Simulation summary

Within r²SCAN+U, La2MgNiO6 in R-3 (at 300 K) is found to have a lattice component of thermal conductivity (κl) of 3.0 W m⁻¹ K⁻¹, an isotopically pure lattice thermal conductivity of 3.0 W m⁻¹ K⁻¹, a lattice thermal conductivity of a polycrystal with 100 nm grains of 2.7 W m⁻¹ K⁻¹, a phonon thermal diffusivity of 1.0 mm²/s, a CV of 2.83 MJ/(m³ K) and a heat-capacity-weighted anharmonic phonon linewidth as a percentage of frequency of 2.7.
Within PET-OMat-S (machine-learned potential), the Ti-Rh-Cu-Ga compound TiRhCuGa in F-43m, #216 (-1.2% biaxial strain in the (111) plane) is found to have a wavenumber of the lowest-lying optical phonon at the Brillouin zone centre (negative if imaginary) of 99.73 cm⁻¹.
AgMgPO4 in I-4, #82 was studied in DFT-r2SCAN (remark: signs depend on the cell's orientation), where its optical-phonon contribution to the Pockels tensor element r13 equals 2.54 pm/V, its optical-phonon contribution to the Pockels tensor element r51 equals 1.79 pm/V, its optical-phonon contribution to the Pockels tensor element r63 equals -0.72 pm/V and its optical-phonon contribution to the Pockels tensor element r41 equals -0.59 pm/V.
The (132) face of Sr-Rh compound Sr13Rh2 in P-1, #2 (terminated by Sr (out of Sr9Rh2) over 2 Sr, Sr8Rh2 (out of Sr9Rh2) and 2 Sr) was studied in DFT-r2SCAN, where its displacement of surface strontium atoms away from the middle of the slab equals -0.07 Å.
Within r²SCAN+rVV10, Sn2HgO2Cl2 in C2/m, #12 is found to have a wavenumber of the lowest-lying optical phonon at the Brillouin zone centre (negative if imaginary) of 30.99 cm⁻¹.
Within DFT-r2SCAN, the Hf-Co-Bi compound Hf3CoBi in P21/m, #11 is found to have an EFG Vzz (Co) of 3.80 ×10²¹ V/m², an electric field gradient asymmetry η at the cobalt nucleus of 0.44, a magnitude of the Co quadrupole coupling constant of 38.6 MHz, a highest Co NQR frequency of 8.11 MHz, an EFG Vzz (Bi) of 15.7 ×10²¹ V/m² and an electric field gradient asymmetry η at the bismuth nucleus of 0.12.
Within DFT-HSE06, Li on Ga's site next to Sc on Ga's site in wurtzite GaN in P63mc is found to have a binding energy for Li_{Ga}• + Sc_{Ga}× → (Li_{Ga}–Sc_{Ga})• (energy released on pairing) of 0.07 eV, a binding energy for Li_{Ga}× + Sc_{Ga}× → (Li_{Ga}–Sc_{Ga})× (energy released on pairing) of 0.07 eV, a binding energy for Li_{Ga}′ + Sc_{Ga}× → (Li_{Ga}–Sc_{Ga})′ (energy released on pairing) of 0.06 eV and a binding energy for Li_{Ga}′′ + Sc_{Ga}× → (Li_{Ga}–Sc_{Ga})′′ (energy released on pairing) of 0.10 eV.
The H–C complex (H_{i}–C_{B}) in c-BN was studied in DFT-HSE06, where its binding energy for C_{B}• + H_{i}• → (C_{B}–H_{i})•• (energy released on pairing) equals -0.66 eV, its binding energy for C_{B}• + H_{i}× → (C_{B}–H_{i})• (energy released on pairing) equals 1.74 eV, its binding energy for C_{B}• + H_{i}′ → (C_{B}–H_{i})× (energy released on pairing) equals 3.11 eV and its binding energy for C_{B}′ + H_{i}′ → (C_{B}–H_{i})′′ (energy released on pairing) equals 2.18 eV.
the Rh-Ir compound Rh5Ir4 in I4/mmm, #139 was studied in DFT-r2SCAN, where its elastic modulus c11 equals 602 GPa, its elastic modulus c12 equals 146 GPa, its elastic modulus c13 equals 221 GPa, its elastic modulus c33 equals 533 GPa, its elastic modulus c44 equals 230 GPa and its elastic modulus c66 equals 155 GPa.
Within DFT-HSE06, a vacancy on the Al sublattice in silver copper aluminum selenide AgCuAl2Se4 in I-42m, #121 (remark: further charges may be stable) is found to have a (−1/0) thermodynamic transition level above the valence band edge of 0.47 eV, a (−1/0) thermodynamic transition level below the conduction band edge of 1.28 eV, a (−2/−1) thermodynamic transition level above the valence band edge of 0.76 eV, a (−2/−1) thermodynamic transition level below the conduction band edge of 0.98 eV, a (−3/−2) thermodynamic transition level above the valence band edge of 1.17 eV and a (−3/−2) thermodynamic transition level below the conduction band edge of 0.57 eV.
Within DFT-r2SCAN, the W-Al compound W3Al in Pm-3n, #223 is found to have an energy liberated by reaction with solid Al of 0.27 eV per Al atom and a first-step mass gain due to Al uptake of 32.6 %.
Within PET-OMAD-S (machine-learned potential), Be3ZnTe4 in P-43m is found to have a wavenumber of the lowest-lying optical phonon at the Brillouin zone centre (negative if imaginary) of 77.85 cm⁻¹.